First-principles data

r2SCAN+rVV10 predicts that Pmc21 ScAlN2(010) [wurtzite (10-10)] on R-3c Al2O3(01-12) has a work of separation of 2.22 J/m², a shortest distance across of 2.05 Å and an interface dipole of -1.68 eV.
r2SCAN+rVV10 gives a cubic Ca(111)/orthorhombic Sr2PdO3(001) stack (remark: this method failed a lab check: work of separation) a work of separation of 1.54 J/m².